Computed values

Compound	Symmetry	Case	Method	Remark	Result
a-Hf0.88Ti0.12O2	-	-	r²SCAN+rVV10	a learned potential made the glass	mean Born charge (Hf) 5.07 e; mean Born charge (O) -2.52 e; mean Born charge (Ti) 4.81 e
largely disordered Zn/ZrO2 gate stack, with 4.5 interfacial O atoms per nm²	-	-	r2SCAN	a learned potential made the glass; this method failed its lab check	effective work function 4.464 eV
hexagonal CaInN	P6_3mc	-	r2SCAN	-	theoretical band gap 1.6 eV
rhombohedral TlYS2	R-3m	-	HSE06	-	energy of formation -1.7 eV/atom
gamma′-Co3Al	-	-	r2SCAN	-	states at the Fermi level 0.56 per eV per atom
orthorhombic CaNi6Sn6	Immm	-	r2SCAN	-	interband ε2 (0.5 eV) 66; interband ε2 (0.75 eV) 35; interband ε2 (1 eV) 30; interband ε2 (1.25 eV) 29; interband ε2 (1.5 eV) 19; interband ε2 (2 eV) 17
tetragonal Th2Ge2NbN7	P-42_1m	-	Meep, on r²SCAN with the gap of HSE06	-	efficiency of a flat lens's zone at 532 nm 67 %
orthorhombic Mn3Co3Ga2	Pmmm	-	r2SCAN	-	reflectance (450 nm) 53 %; reflectance (550 nm) 54 %; reflectance (633 nm) 55 %; reflectance (650 nm) 55 %
monoclinic RbHfSe3	C2/m	-	r²SCAN+rVV10	-	electron mass (along b) 1.0 m_e; electron mass (at 20° from the normal to the ab plane) 1.6 m_e; electron mass (along [10−1]) 23 m_e
tetragonal In2GaAs3	I-4m2	temp. 600 K	r²SCAN+rVV10	-	frequency below which heat is carried (50%) 38 cm-1; frequency below which heat is carried (90%) 101 cm-1
rhombohedral PuNbO6	R-3	-	r²SCAN+U	-	sizes of spin moments (with spin-orbit coupling, Pu) 1.13 μB
monoclinic Ca2PtZn2	C2/m	-	r2SCAN	-	nearest neighbours (Zn–Zn) 2.52 Å; nearest neighbours (Pt–Zn) 2.54 Å; nearest neighbours (Ca–Zn) 3.03 Å; nearest neighbours (Ca–Pt) 3.07 Å